DFT results

the manganese palladium hydride Mn₂PdH (I-4m2, no. 119) was studied in r²SCAN (remark: the magnetic order is undecided), where its magnetic moment equals 8.14 μB per formula unit. the silver lead zinc oxide AgPbZn₂O₄ (I-42m, no. 121) was studied in r²SCAN (remark: the magnetic order is undecided), where its magnetic moment per formula unit equals 0.79 μB. Pb2Sm2O7 (Fd-3m) was studied in r²SCAN (remark: 4f moments left out), where its magnetic moment equals 0.00 μB per formula unit. Within r²SCAN, Na₂NiO₂F (P-3m1, no. 164) (remark: another spin order may be lower) is found to have a net magnetic moment of 1.01 μB/formula unit. Within r²SCAN, Ag₂ZnGeSe₂S₂ (C2, no. 5) is found to have a total spin moment per formula unit of 0.00 μB. sodalite-type Ca₄Al₆O₁₂S (I-43m, no. 217) was studied in r²SCAN, where its magnetic moment equals 0.00 μB/formula unit. the V-Tc compound V₈Tc (R-3, no. 148) was studied in r²SCAN (remark: the magnetic order is undecided), where its magnetic moment equals 1.29 μB per formula unit. Within r²SCAN, the iron aluminum carbide Fe₆Al₂C (Fm-3m, no. 225) is found to have a total magnetic moment of 0.00 μB/formula unit. the titanium cobalt nickel germanide TiCoNi₂Ge₂ (P4mm, no. 99) was studied in HSE12s (remark: another spin order may be lower), where its net moment m per formula unit equals 3.70 Bohr magnetons. the iron vanadium oxide FeV₂O₆ (C2/m, no. 12) was studied in r2SCAN+U (remark: the magnetic order is undecided), where its magnetic moment per formula unit equals 0.00 μB. Within r²SCAN, half-Heusler DyPtBi (remark: not the ground state) is found to have a total spin moment per formula unit of 4.88 μB. Within BEEF-vdW, the Pt-Co-Ni-Al compound Pt₂CoNi₄Al₇ (Pm, no. 6) (remark: another spin order may be lower) is found to have a net moment of 0.61 μB/formula unit. Within r2SCAN+U, the sodium chromium fluoride NaCrF₄ (P2₁/c, no. 14) is found to have a total magnetic moment of 0.00 μB/formula unit. Fe₂OSe (R-3m, no. 166) was studied in r²SCAN (remark: another spin order may be lower), where its total magnetic moment per formula unit equals 7.40 μB. P₄S₃Br₂ (Pmn2₁, no. 31) was studied in r2SCAN+D4, where its net magnetic moment equals 0.00 μB per formula unit. Within r²SCAN, the K-Hg-In compound KHg₂In (Fm-3m, no. 225) is found to have a total magnetic moment of 0.00 μB per formula unit.